Crystal & Symmetry & Theory & Remark & Result \\
\hline
RbGa3(SeO3)2F6 & P63mc & DFT (r2SCAN) & - & rms displacement of Rb along c at 298 K 0.217 Å; root-mean-square displacement of rubidium perpendicular to the c axis at 298 K 0.207 Å; rms displacement of Ga along c at 298 K 0.101 Å; root-mean-square displacement of gallium perpendicular to the c axis at 298 K 0.082 Å; rms displacement of Se along c at 298 K 0.087 Å; root-mean-square displacement of selenium perpendicular to the c axis at 298 K 0.096 Å \\
Ta4Nb3W & Pmna & DFT (r2SCAN) & - & imaginary dielectric function ε2 (interband only) at 3 eV 19; imaginary dielectric function ε2 (interband only) at 5 eV 19 \\
BaZnAsF & P4/nmm & DFT (r2SCAN) & - & E_form -2.12 eV atom⁻¹ \\
chalcopyrite CuInTe2 & - & the study of doping limits (r2SCAN, against HSE06's band edges) & - & p-type doping limit relative to the valence band maximum -0.31 eV; n-type doping limit below the conduction band minimum 0.224 eV \\
Y5Zn2Al & I4/mcm & DFT (r2SCAN) & - & E_form -0.30 eV atom⁻¹ \\
ZrSn2O6 & P-31m & DFT (r2SCAN) & - & single-crystal elastic constant C11 357 GPa; single-crystal elastic constant C12 162 GPa; single-crystal elastic constant C13 147 GPa; single-crystal elastic constant C33 239 GPa; single-crystal elastic constant C44 133 GPa; single-crystal elastic constant C15 11.4 GPa \\
LiBaIrF6 & P312 & DFT (r2SCAN) & - & me* (∥ ab) 12 m_e; effective mass of electrons along the crystallographic c axis 6.7 m_e \\
RbTiO(NO3)3 & P21 & r2SCAN+rVV10 & - & theoretical band gap Eg 2.79 eV \\
Sc3CuGa5 & P-62m & hybrid DFT (HSE06) & - & theoretical band gap Eg 0.00 eV \\
BeHg2PbS4 & P-42m & DFT-PBEsol & - & median optical transition energy E_med 4.013 eV \\
Nb12ZnIn3 & Pmmm & DFT (r2SCAN) & - & niobium 4d occupation number per atom 4.3; Nb 4d-band center vs. EF (occupied states) -1.79 eV; zinc 3d occupation number per atom 9.9; Zn 3d-band center vs. EF (occupied states) -7.02 eV; indium 5s occupation number per atom 1.0; In 5s-band center vs. EF (occupied states) -6.55 eV \\
MoO(PO4) & Fdd2 & r2SCAN+U & Some of its fitted couplings may be false, so none of these values can be relied on & average spin moment ms per Mo site including the moments it induces 1 μB \\